Calculated properties

DFT-PBEsol run on Y2InN (space group R-3m) finished: volume = 20.5 Å3/atom
DFT (LDA) run on Sb2S2Se (space group No. 166), at 1.5 GPa finished: volume = 22.9 Å3/atom
DFT-r2SCAN run on Ba2PdPt3Ge4 (space group P-4m2) finished: imaginary part of the interband dielectric function at 3 eV = 6.5, imaginary part of the interband dielectric function at 5 eV = 6.7
r2SCAN+U run on β-CrPO4 (space group Cmcm) finished: mean force-constant self-term for Cr = 353 N/m, mean force-constant self-term for P = 990 N/m, mean force-constant self-term for O = 366 N/m
DFT-HSE06 run on cesium thallium plutonium oxide Cs4TlPu3O12 (space group No. 12) finished: computed minimum vertical gap between the valence and conduction bands = 2.31 eV
MS-B86bl run on indium gallium telluride InGaTe2 (space group No. 164), 2D sheet, 2-layer finished: surface EA = 3.90 eV
DFT-r2SCAN run on orthorhombic Y2W3O12 (space group No. 60) finished: electron Fröhlich coupling constant = 4.71, polaron binding energy E_pol (electron) = 276 meV, hole Fröhlich parameter αh = 10.1, average LO phonon energy = 55 meV
DFT-r2SCAN run on mercury beryllium telluride HgBe3Te4 (space group No. 215) finished: computed energy band gap = 1.30 eV
DFT-r2SCAN run on K3Dy2TmO6 (space group C2/m) finished: electron band mass = 0.67 m₀
r2SCAN+SOC run on orthorhombic LaP5O14 finished: VB spin splitting = 0.00 meV, VB spin-splitting coefficient α = 0.00 eV Å, spin splitting of the conduction band = 0.00 meV, spin-splitting parameter α of the conduction band = 0.00 eV Å
DFT-r2SCAN run on Ti2Pd9Sn (space group P4/mmm) finished: Ti-site Vzz = 0.09 ×10²¹ V/m², Ti-site field-gradient asymmetry parameter = 0.00, Ti quadrupolar coupling constant CQ (absolute value) = 0.520 MHz, frequency of the uppermost Ti NQR line = 0.111 MHz, Sn-site Vzz = 1.36 ×10²¹ V/m², Sn-site field-gradient asymmetry parameter = 0.00
DFT-r2SCAN run on rhodium tin antimonide Rh3Sn2Sb (space group No. 189) finished: shear modulus of elasticity = 58.8 GPa, elastic modulus = 155 GPa
DFT-r2SCAN run on InGeSbTe3 (space group No. 156), at the lattice parameters of InGeGaTe3 finished: ρλ along the c-axis = 93.76 10⁻¹⁶ Ω m²
r2SCAN+rVV10 run on Cu2GeTe3 (space group Fdd2) finished: DOS at EF = 0.073 per eV per atom
DFT-r2SCAN run on titanium gold carbide Ti6AuC4 (space group No. 63) finished: Re(ε) at 633 nm = 4.7, optical dielectric constant (imaginary part, 633 nm) = 15
r2SCAN+rVV10 run on VOF3 (space group P21/c) finished: constant-volume specific heat capacity at 298 K = 0.764 J/(g K)